DFT results

CsIBr₆ in C2/m, no. 12 by r2SCAN+rVV10 → E_hull 55 meV per atom, cohesive energy of the solid 1.92 eV/atom, mass per unit volume 3.99 g/cm^3, ΔEf with SOC -0.529 eV/atom
Mo₄WTa in Cmmm, no. 65 by DFT-r2SCAN → elastic tensor component C44 106 GPa, elastic tensor component C55 155 GPa, elastic tensor component C66 105 GPa